DFT results

When the (010) face of ZnTaO3 (zinc tantalum oxide) (P-1, #2) (Ta termination above half a layer of O and Zn, from the bulk band edges) is calculated with HSE06, the surface ionization energy is 7.0 eV.
When the (11-20) surface of K4NaAt5 (R-3m) (5.0 Å film) is calculated with HSEsol, the surface ionization energy is 6.0 eV.